First-principles data

At the r2SCAN+rVV10 level, triclinic C27H24FeN2 in No. 1 shows an energy above the ground-state hull of 173 meV per atom, a cohesive energy of the solid of 5.15 eV/atom and a crystal density of 1.46 g/cm³.

According to r2SCAN, monoclinic Sr2LuOsO6 in No. 14 has an energy above the ground-state hull of 0.0 meV per atom, a cohesive energy of the solid of 6.07 eV/atom, a crystal density of 7.86 g/cm³ and a formation energy with SOC of -2.766 eV/atom.

According to r2SCAN, monoclinic CaYAgSe3 in No. 11 has an energy above the ground-state hull of 39 meV per atom, a cohesive energy of the solid of 4.47 eV/atom and a crystal density of 5.25 g/cm³.

According to r2SCAN, Ag2Cr2VS6 in C2/m has an energy above the ground-state hull of 46 meV per atom, a cohesive energy of the solid of 3.97 eV/atom and a crystal density of 4.24 g/cm³.

At the r2SCAN+rVV10 level, RbHgBrCl2 in Cmcm shows an energy above the ground-state hull of 33 meV per atom, a cohesive energy of the solid of 2.47 eV/atom, a crystal density of 4.65 g/cm³ and a formation energy with SOC of -1.331 eV/atom.

According to r2SCAN, monoclinic SnPO4 in No. 14 has an energy above the ground-state hull of 0.0 meV per atom, a cohesive energy of the solid of 5.14 eV/atom, a crystal density of 4.40 g/cm³ and a formation energy with SOC of -2.129 eV/atom.

According to r2SCAN+rVV10, monoclinic P2Se3 in No. 14 has an energy above the ground-state hull of 0.0 meV per atom, a cohesive energy of the solid of 3.11 eV/atom and a crystal density of 3.93 g/cm³.

According to r2SCAN, LiY3Si2O8F2 in C2/c has an energy above the ground-state hull of 0.0 meV per atom, a cohesive energy of the solid of 6.59 eV/atom and a crystal density of 4.36 g/cm³.

At the r2SCAN+rVV10 level, triclinic C10H10Br6CuN2 in No. 2 shows an energy above the ground-state hull of 204 meV per atom, a cohesive energy of the solid of 4.37 eV/atom and a crystal density of 2.71 g/cm³.

At the r2SCAN+rVV10 level, monoclinic ordered Cs0.4Na0.2Li0.4I in No. 12 shows an energy above the ground-state hull of 0.0 meV per atom, a cohesive energy of the solid of 2.89 eV/atom, a crystal density of 3.99 g/cm³ and a formation energy with SOC of -1.557 eV/atom.

At the r2SCAN+rVV10 level, Cs2PdSe2 in Immm shows an energy above the ground-state hull of 0.0 meV per atom, a cohesive energy of the solid of 3.36 eV/atom and a crystal density of 5.56 g/cm³.

According to r2SCAN, monoclinic K3NdDy2O6 in No. 12 (remark: 4f levels left out) has an energy above the ground-state hull of 6 meV per atom and a crystal density of 5.70 g/cm³.

At the r2SCAN+U level, rhombohedral CsNiP3O9 in No. 146 shows an energy above the ground-state hull of 0.0 meV per atom and a crystal density of 3.16 g/cm³.

At the r2SCAN+rVV10 level, monoclinic Ti(SO4)2 in No. 12 shows an energy above the ground-state hull of 106 meV per atom, a cohesive energy of the solid of 4.89 eV/atom and a crystal density of 2.88 g/cm³.

According to r2SCAN+U, Cs4Pu3O10 in P-1 has an energy above the ground-state hull of 82 meV per atom and a crystal density of 7.47 g/cm³.

According to r2SCAN+rVV10, K3La2ScSe6 in C2/m has an energy above the ground-state hull of 24 meV per atom, a cohesive energy of the solid of 4.64 eV/atom and a crystal density of 4.24 g/cm³.